Simulation summary

monoclinic Ga₂YBN₄ in Pm, #6 was studied in PET-OMAD-S (machine-learned potential), where its cell volume V (8 atoms) equals 88.84 Å³.
Within r2SCAN+rVV10, monoclinic La₂NaCsO₄ in P2₁, #4 is found to have a conventional cell volume (16 atoms) of 304.2 Å³.
YSi2 in P6/mmm was studied in GGA-PBEsol, where its unit cell volume equals 55.78 Å³ and its number of formula units Z equals 1.
Rb2Mg(TeO3)2 in R-3m was studied in r2SCAN+rVV10, where its cell volume (hexagonal axes, 33 atoms) equals 570.6 Å³.
rhombohedral Ni₂Se in R3̄m, #166 was studied in r2SCAN+rVV10, where its unit cell volume (hexagonal axes, Z = 6) equals 271.6 Å³.
orthorhombic cobalt monoboride in Pnma, #62 was studied in optB88-vdW, where its unit cell volume equals 62.24 Å³ and its number of formula units Z equals 4.
Within DFT-LDA, hexagonal Mg₂Br₃I in P6̄m2, #187 is found to have a unit-cell volume of 187.1 Å³ and a number of atoms in the cell of 6.
Within r2SCAN meta-GGA, tetragonal NbHf₄C₄N in I4/m, #87 is found to have a unit-cell volume of 241.2 Å³ and a number of atoms in the cell of 20.
Within HSE06+D3, cubic Os₄CeP₁₂ in Im3̄, #204 is found to have a unit cell volume (34 atoms) of 504.9 Å³.
Within r2SCAN meta-GGA, trigonal CrTi₂N in P3̄m1, #164 is found to have a conventional cell volume of 102.7 Å³ and a number of formula units Z of 2.
orthorhombic AlInCl₄ in Pnma, #62 was studied in r2SCAN+rVV10, where its cell volume equals 676.6 Å³, its number of formula units Z equals 4 and its volume per atom equals 28.19 Å³.
Within r2SCAN+rVV10, monoclinic Ni₆Zr₃Hf in Cm, #8 is found to have a unit-cell volume of 298.9 Å³ and a number of formula units Z of 2.
PtPdGeSi in P4mm was studied in GGA-PBEsol, where its cell volume (Z = 1) equals 59.61 Å³.
Within vdW-DF3-opt1, NaCl-type scandium phosphide is found to have a unit cell volume (Z = 4) of 146.0 Å³.
Within GGA-PBEsol, La2Co2Si in R-3m is found to have a volume of the conventional unit cell (hexagonal axes) of 339.3 Å³, a number of atoms in the cell of 15 and a volume per atom of 22.62 Å³.
CdZnTe2 in P3m1 was studied in SevenNet-l3i5 (machine-learned potential), where its unit cell volume equals 132.1 Å³, its number of atoms in the cell equals 4 and its volume per atom equals 33.02 Å³.
Within rMS-RPBEl, tetragonal LuGe₂NbO₈ in I4̄, #82 is found to have a cell volume (24 atoms) of 256.2 Å³ and a volume per atom of 10.68 Å³.
Al3BAs2P2 in Fmm2 was studied in GGA-PBEsol, where its unit cell volume equals 609.3 Å³, its number of formula units Z equals 4 and its volume per atom equals 19.04 Å³.
tetragonal Al₄Zn₂Li₄Si₅ in I4̄, #82 was studied in r2SCAN meta-GGA, where its unit cell volume equals 514.5 Å³ and its number of formula units Z equals 2.
Within MACE-MPA-0 (machine-learned potential), orthorhombic Mn₃Hf₂Ge₄ in Fmmm, #69 is found to have a volume of the unit cell (Z = 4) of 556.1 Å³ and a volume per atom of 15.45 Å³.
Within r2SCAN meta-GGA, trigonal AlGaCu₂O₄ in P3̄m1, #164 is found to have a conventional cell volume of 83.28 Å³ and a number of atoms in the cell of 8.
Within DFT-LDA, rhombohedral Al₃GaSbAs₃ in R3m, #160 is found to have a cell volume (hexagonal axes) of 568.2 Å³ and a number of atoms in the cell of 24.
orthorhombic HfSi₃O₈ in Immm, #71 was studied in SevenNet-l3i5 (machine-learned potential), where its cell volume V (Z = 2) equals 221.1 Å³.
Within r2SCAN meta-GGA, hexagonal Bi₂FeZr₆ in P6̄2m, #189 is found to have a unit cell volume of 200.9 Å³ and a number of formula units Z of 1.
monoclinic AuSrBa in P2/m, #10 was studied in r2SCAN+SOC, where its conventional cell volume (Z = 2) equals 278.2 Å³.
Within r2SCAN meta-GGA, MnPt5Si in P4/mmm is found to have a conventional cell volume (Z = 1) of 106.6 Å³ and a volume per atom of 15.23 Å³.
Ba2HgCuO4 in P4/mmm was studied in PET-OMat-S (machine-learned potential), where its unit cell volume (8 atoms) equals 151.8 Å³.
Within r2SCAN+SOC, orthorhombic TiAl₂N₃ in Cmmm, #65 is found to have a unit cell volume (24 atoms) of 210.6 Å³ and a volume per atom of 8.775 Å³.
NbRh6In5 in Cmmm was studied in r2SCAN meta-GGA, where its cell volume equals 393.8 Å³ and its number of atoms in the cell equals 24.
Within r2SCAN meta-GGA, tetragonal BeNb₂ in I4/mcm, #140 is found to have a unit-cell volume (12 atoms) of 178.1 Å³ and a volume per atom of 14.84 Å³.
Within LAK, tetragonal GaAuTiSc in P4mm, #99 is found to have a volume of the unit cell of 72.80 Å³ and a number of atoms in the cell of 4.
Within BEEF-vdW, cubic CuFe₃ in Pm3̄m, #221 (remark: doubtful) is found to have a unit cell volume (4 atoms) of 48.06 Å³.